First-principles data

DFT (r2SCAN) run on InAl2P2As (P6_3mc) finished: volume = 23.0 Å3/atom
hybrid DFT (HSE06) run on ZnTiMoO6 (R3) finished: E_f = -2.19 eV per atom
r2SCAN + SOC run on Na4Ti5O12 (C2/m), n-type carriers (remark: The electrons are so heavy that they may hop rather than move in bands, which the calculation assumes) finished: S (300 K, doping 1e+18 cm⁻³) = -728 uV/K, S (300 K, doping 1e+19 cm⁻³) = -530 uV/K, S (300 K, doping 1e+20 cm⁻³) = -335 uV/K, S (300 K, doping 1e+21 cm⁻³) = -152 uV/K
DFT (r2SCAN) run on Pd4CuZn8 (Pmm2) finished: ħω_p (intraband, unscreened) = 6.07 eV, minimum unscreened plasma energy over polarizations = 5.36 eV, lowest plasmon excitation energy = 12.48 eV, plasmonic quality factor −ε1/ε2 at 633 nm = 1.1, solar absorptance at zero transmittance = 29 %, luminous transmittance of a 10 nm thick film = 34 %
DFT (r2SCAN) run on YVFe4 (F-43m) finished: imaginary part of the interband dielectric function at 3 eV = 13, imaginary part of the interband dielectric function at 5 eV = 6.7
PBEsol+DMFT run on NiAs-type NbS (P63/mmc), -1.5% uniaxial strain along [11-20] finished: long-time d-shell moment in the paramagnet (maximum over sites) = 0.131 Bohr magnetons, largest unscreened (instantaneous) d-shell local moment = 1.693 Bohr magnetons, effective mass enhancement = 1.123
DFT (r2SCAN) run on Hf2Al4Si2C7 (R-3m), dilute Cu solute finished: solution enthalpy ΔH_sol of copper = 1.39 eV, enthalpy of dissolution per Cu atom at saturation = 1.55 eV, volume change per Cu solute atom = 5.6 Å^3, ΔH_sol(saturation) − ΔH_sol(elemental reference) = 0.16 eV
SevenNet-l3i5 (machine-learned potential) run on FeCoPt2 (I4/mmm) finished: G_Hill = 83.51 GPa, Young's modulus (Voigt–Reuss–Hill average) = 223.0 GPa, c11 = 282.2 GPa, c12 = 197.2 GPa, c13 = 186.4 GPa, c33 = 325.5 GPa
r2SCAN+rVV10 run on ZrO2(210) (polar orthorhombic hafnia structure)/V(110) interface finished: interfacial separation = 1.32 Å
DFT (r2SCAN) run on Ru2RhAl3 (Cmmm) finished: reflectivity at 450 nm = 40 %, reflectivity at 550 nm = 34 %, reflectivity at 633 nm = 35 %, reflectivity at 650 nm = 38 %
DFT (r2SCAN) run on BaSrZnP2 (Cmc2_1) finished: orientationally averaged static dielectric constant ε(0) = 17.2, mean polar phonon frequency = 31 meV, ⟨ħω_ph⟩ = 20 meV
r2SCAN+rVV10 run on Ni2IrSe6 (C2/m) finished: NN Ni–Se separation = 2.37 Å, NN Ir–Se separation = 2.47 Å
BEEF-vdW run on InGa5Sb3Bi3 (Pmm2) (remark: doubtful: it includes the strain energy of another functional's geometry) finished: E_f = -0.05 eV per atom
r2SCAN+rVV10 run on InSnBi2 (Fm-3m) finished: DOS at EF = 0.63 per eV per atom
DFT (r2SCAN) run on (110) TaNbMoMn surface (P4mm), 13.2-Å-thick slab (remark: doubtful: the cells may be in different spin or electronic states, so their differences needn't come from the stated change) finished: work function Φ = 4.53 eV
r2SCAN+rVV10 run on C8H22Br2Si3 (C2/c) finished: bulk modulus B0 = 9 GPa